tetragonal CsOsP2Rh (I-4m2, No. 119) | r²SCAN | shortest Os–P bond length 2.33 Å | shortest Rh–P bond length 2.33 Å | shortest Cs–P bond length 3.69 Å